{"compound": "MoNiSb2", "space_group": "P6_3/mmc", "method": "WC", "average DOS within approximately ±0.2 eV of the Fermi level [states/eV per atom]": 0.481}
{"compound": "Al8Cu4Nd", "space_group": "I4/mmm", "method": "DFT (r2SCAN)", "ε2^inter(3 eV)": 21, "ε2^inter(5 eV)": 6.9}
{"compound": "LiMoO6Sr3", "space_group": "C2/c", "method": "r²SCAN+U", "principal EFG component Vzz at the Li site [×10²¹ V/m²]": 0.125, "EFG asymmetry parameter η at the Li site": 0.60, "magnitude of the Li quadrupole coupling constant [MHz]": 0.121, "highest zero-field quadrupole resonance frequency of the Li nuclei [MHz]": 0.064, "principal EFG component Vzz at the Mo site [×10²¹ V/m²]": 6.11, "EFG asymmetry parameter η at the Mo site": 0.28}
{"compound": "CCoCr2", "space_group": "Pnma", "method": "DFT (r2SCAN)", "unscreened plasma frequency [eV]": 1.23, "√⟨v_F²⟩ [×10⁵ m/s]": 1.32, "product of resistivity and mean free path [×10⁻¹⁶ Ω m²]": 46.6, "minimum unscreened plasma frequency [eV]": 0.99, "max. plasma freq. [eV]": 1.38, "resistivity × MFP along the best axis [×10⁻¹⁶ Ω m²]": 37.0}